Calculated properties

We ran SOGGA on Eu4AgAs [Cmmm] (remark: another spin order may be lower) and found that its total magnetic moment per formula unit is 29.55 μB. We ran PBEsol+SOC on CuMoF6 [R-3] (remark: another spin order may be lower) and found that its total magnetic moment per formula unit is 1.00 μB. We ran r2SCAN+U on K2NaNpF6 [P21/c] and found that its total magnetic moment per formula unit is 4.0 μB. We ran DFT-PBE on MoOS [F-43m] (remark: doubtful: the cells may differ in a second way, such as a distortion that only some of them made, so their differences needn't come from the stated change; another spin order may be lower) and found that its total magnetic moment per formula unit is 2.00 μB. We ran DFT-r2SCAN on Li2V3WO8 [C2/c] (remark: another spin order may be lower) and found that its total magnetic moment per formula unit is 1.05 μB. When Al2CF2 [P-3m1] is calculated with r2SCAN+D4, the total magnetic moment per formula unit is 0.00 μB. When Ag3PS4 [Pmn21] is calculated with DFT-HSE06, the total magnetic moment per formula unit is 0.00 μB. We ran r2SCAN+U on BeMn3O4 [I-42m] and found that its total magnetic moment per formula unit is 0.00 μB. When Li2Nb4O11 [C2/c] is calculated with DFT-r2SCAN, the total magnetic moment per formula unit is 0.00 μB. We ran DFT-r2SCAN on VWC2 [P63/mmc] and found that its total magnetic moment per formula unit is 0.05 μB. When Zr6FeNi [I4/mmm] is calculated with DFT-PBEsol, the total magnetic moment per formula unit is 0.44 μB. We ran DFT-r2SCAN on YVO3 [Pm-3m] (remark: doubtful; another spin order may be lower) and found that its total magnetic moment per formula unit is 2.00 μB. When H2NiO2 [P-3m1] is calculated with r2SCAN+rVV10 (remark: other calculations of this phase find no net moment), the total magnetic moment per formula unit is 2.0 μB. When PbLa2ZnS5 [I4/mcm] is calculated with DFT-r2SCAN, the total magnetic moment per formula unit is 0.00 μB. When RuVO5 [P-1] is calculated with r2SCAN+rVV10, the total magnetic moment per formula unit is 0.00 μB. When La3Ga [Cmcm] is calculated with DFT-PBE, the total magnetic moment per formula unit is 0.00 μB. When HfFePb [P-62m] is calculated with DFT-PBE (remark: another spin order may be lower), the total magnetic moment per formula unit is 1.27 μB. We ran r2SCAN+D3 on As5Te7I [Cm] and found that its total magnetic moment per formula unit is 0.00 μB. When ThCu4Al8 [I4/mmm] is calculated with DFT-r2SCAN, the total magnetic moment per formula unit is 0.00 μB. We ran DFT-HSE06 on CsNaMnH6 [F-43m] (remark: another spin order may be lower) and found that its total magnetic moment per formula unit is 3.00 μB. We ran DFT-r2SCAN on Ta2NbO8 [P-1] and found that its total magnetic moment per formula unit is 0.00 μB. When Li5Al3B2Te10 [I-42d] is calculated with B3LYP, the total magnetic moment per formula unit is 0.00 μB. We ran DFT-r2SCAN on La4TlNiO8 [Cmmm] (remark: another spin order may be lower) and found that its total magnetic moment per formula unit is 1.25 μB. When Hf20Ag3ZnSn12 [P-31m] is calculated with DFT-r2SCAN, the total magnetic moment per formula unit is 0.00 μB.